lanthanum antimonide (LaSb) (P4/mmm) | hybrid DFT (HSE06) (remark: doubtful: it includes the strain energy of another functional's geometry) | structural energy difference relative to the Pm$\bar{3}$m form -40.57 meV atom⁻¹
N4 Sm2 Tb1 Y1 (P2/m) | DFT (r2SCAN) | atomic volume 15.5 Å³ per atom
NbS3 (P21/c), Cl on S's site, site 4e at 0.13 0.07 0.92 | hybrid DFT (HSE06) | E(+1/0) - E$_{VBM}$ 0.14 eV | E$_{CBM}$ - E(+1/0) 0.96 eV | E(0/-1) - E$_{VBM}$ 0.62 eV | E$_{CBM}$ - E(0/-1) 0.48 eV
Bi1 Si2 Sr6 (Immm) | DFT (r2SCAN) | energy above the convex hull 76 meV atom⁻¹ | E$_{coh}$ 3.05 eV per atom | mass density 4.04 g/cc | formation energy per atom including spin-orbit coupling -0.552 eV per atom
Cd1 Cu2 S2 Se2 Sn1 (Fmm2), $\mathrm{Mg_{Cu}}$, at the defect's most favorable μ limit | r2SCAN with HSE06 band edges | E$_{form}$ at the VBM (q = +1) -0.03 eV | E$_{form}$ at the VBM (q = 0) 0.81 eV
Co1 Cs1 O2 (P4/nmm) | MACE-MPA-0+D3(BJ) (machine-learned potential) (remark: not the ground state) | arithmetic mean of the Voigt and Reuss shear moduli 15.24 GPa | VRH Young's modulus 41.78 GPa | C$_{11}$ 84.52 GPa | C$_{12}$ 82.28 GPa | C$_{13}$ 30.89 GPa | C$_{33}$ 61.37 GPa
BiInTa2O8 (P-1), holes | r2SCAN with spin–orbit coupling (remark: The holes are so heavy that they may hop rather than move in bands, which the calculation assumes) | absolute Seebeck coefficient S(T = 600 K) at doping level N = 1e+18 cm⁻³ 792 μV K⁻¹ | absolute Seebeck coefficient S(T = 600 K) at doping level N = 1e+19 cm⁻³ 594 μV K⁻¹ | absolute Seebeck coefficient S(T = 600 K) at doping level N = 1e+20 cm⁻³ 395 μV K⁻¹ | absolute Seebeck coefficient S(T = 600 K) at doping level N = 1e+21 cm⁻³ 195 μV K⁻¹
maricite-type AgMgVO$_{4}$, conduction electrons | r2SCAN with spin–orbit coupling | peak thermoelectric power factor per relaxation time at 300 K 10 ×10¹⁰ W/(m K² s) | peak thermoelectric power factor per relaxation time at 600 K 14 ×10¹⁰ W/(m K² s) | peak thermoelectric power factor per relaxation time at 900 K 13 ×10¹⁰ W/(m K² s)
Ag2 H5 Na3 (C2/m) | PET-MAD-S 1.6 (machine-learned potential) (remark: without LO-TO splitting) | highest Γ-point phonon frequency 1461 1/cm
Pb2PdCl6 (P21/c) | hybrid DFT (HSE06) | computed minimum vertical gap between the valence and conduction bands 2.98 eV | computed E$_{g}$^SOC 2.83 eV | computed smallest same-k valence-to-conduction gap with SOC 2.94 eV
Cu6 La2 P3 (P$\bar{6}$2m) | DFT (r2SCAN) | La-5d N(E$_{F}$) per eV per La atom 0.97 | La-4f N(E$_{F}$) per eV per La atom 0.10 | Cu-3d N(E$_{F}$) per eV per Cu atom 0.11 | P-3p N(E$_{F}$) per eV per P atom 0.24
K3 O8 Ta1 Ti2 (P$\bar{3}$m1) | DFT (r2SCAN) | CBM effective mass 1.30 m₀